Simulation summary

Formula & Symmetry & Case & Method & Result \\
\hline
trigonal Zn$_2$MgO$_3$ & #156 & temperature: 300 & r2SCAN & phonon thermal conductivity along the c axis at 300 K from r2SCAN Boltzmann transport calculations 29.40 W/mK \\
CeH₂Cl₆ & C2/c, monoclinic & - & r2SCAN+rVV10 & E_above_hull 48 meV atom⁻¹; E$_{coh}$ 3.39 eV/atom; ρ$_{calc}$ 2.70 g/cm³ \\
trigonal ordered MgS$_{0.5}$Te$_{0.5}$ & #156 & - & PBE0 & calculated smallest direct gap 3.030 eV \\
P4/nmm BiOI(001) on Fm-3m MgSe(100) & - & - & r2SCAN+rVV10 with HSE06 band edges & ΔE$_v$ (BiOI relative to MgSe) -1.71 eV; ΔE$_c$ (BiOI relative to MgSe) -2.23 eV \\
triclinic LiCsN$_2$H$_4$S$_2$O$_6$ & #2 & - & r2SCAN & wavenumber of the highest-lying longitudinal polar phonon 3483 cm-1 \\
film of NbB(001) on Re(10$\bar{1}$0) & - & - & r2SCAN+rVV10 & W$_{sep}$ 5.92 J m-2; closest atomic contact across the interface 2.06 angstrom; contact potential difference -1.28 eV \\
orthorhombic tin(II) sulfide & #19 & - & r2SCAN+rVV10 & average on-site force constant of Sn 85 N/m; average on-site force constant of S 91 N/m \\
orthorhombic AlBiBa$_2$S$_5$ & #36 & (010) face, terminated by S over Bi, from the bulk band edges & r2SCAN+rVV10 & surface ionization energy 5.63 eV \\
tetragonal Pd$_2$YSi$_2$ & #139 & (102) face & r2SCAN & surface energy σ 1.52 J m-2 \\
monoclinic Sn$_4$GaInK$_2$ & #4 & - & strained cells' levels (r2SCAN, without spin-orbit coupling) & deformation potential Ξ of the conduction band 2.7 eV \\
titania-II & - & Si incorporated on the Ti sublattice & HSE06 & (2+/1+) thermodynamic transition level above the valence band edge 0.80 eV; (2+/1+) thermodynamic transition level below the conduction band edge 3.39 eV; (1+/0) thermodynamic transition level above the valence band edge 0.85 eV; (1+/0) thermodynamic transition level below the conduction band edge 3.35 eV \\
GeSiO4 & Cmmm & at 9 GPa & r2SCAN & calculated smallest direct gap 4.401 eV \\